First-principles data

Within DFT-r2SCAN, SrZnAl₂O₅ (C2, No. 5) is found to have a volume of the unit cell (Z = 2) of 218.5 Å³ and a volume per atom of 12.14 Å³.

Hg₃ZnSe₄ (R3m, No. 160) was studied in vdW-DF3-opt1, where its volume of the unit cell (hexagonal axes) equals 661.8 Å³ and its number of formula units Z equals 3.

defect chalcopyrite CdIn₂Te₄ was studied in DFT-r2SCAN, where its volume of the unit cell (Z = 2) equals 509.2 Å³.

Within DFT-r2SCAN, Au₂TiGa (Fm3̄m, No. 225) is found to have a volume of the unit cell of 265.1 Å³, a number of atoms in the cell of 16 and a volume per atom of 16.57 Å³.

Within DFT-PBEsol, Ti2V3CN4 (P-6m2) is found to have a volume of the unit cell (Z = 1) of 89.66 Å³ and a volume per atom of 8.966 Å³.

Within DFT-r2SCAN, Rb₂KTiOF₅ (I4mm, No. 107) is found to have a volume of the unit cell (20 atoms) of 350.0 Å³ and a volume per atom of 17.50 Å³.

Within SCAN, SnSi3 (R3m) is found to have a volume of the unit cell (hexagonal axes, 12 atoms) of 281.0 Å³.

Within MACE-MPA-0 (machine-learned potential), ZrNb2CN2 (Immm) is found to have a volume of the unit cell (12 atoms) of 138.3 Å³ and a volume per atom of 11.53 Å³.

Within DFT-HSE06, SnPbSi₆ (P4̄2m, No. 111) is found to have a volume of the unit cell (8 atoms) of 189.7 Å³ and a volume per atom of 23.72 Å³.

Within rev-vdW-DF2, CaTaS₃ (Cmcm, No. 63) is found to have a volume of the unit cell (20 atoms) of 412.4 Å³.

Within DFT (LDA), RuO₂ (P4₂/mnm, No. 136) is found to have a volume of the unit cell (6 atoms) of 60.48 Å³.

wurtzite-derived Mg2SbN3 (Cmc21) was studied in AM05, where its volume of the unit cell (24 atoms) equals 334.3 Å³.

WNi₃In₂ (P4/mmm, No. 123) was studied in DFT-HSE06, where its volume of the unit cell equals 85.87 Å³ and its number of atoms in the cell equals 6.

BeZn₂SeTe₂ (P3m1, No. 156) was studied in DFT-HSE06, where its volume of the unit cell (Z = 1) equals 148.6 Å³.

AuInSn (P63mc) was studied in r2SCAN+rVV10, where its volume of the unit cell equals 143.2 Å³ and its number of atoms in the cell equals 6.

In3BiTe4 (I4/mmm) was studied in r2SCAN+SOC, where its volume of the unit cell (16 atoms) equals 507.0 Å³ and its volume per atom equals 31.69 Å³.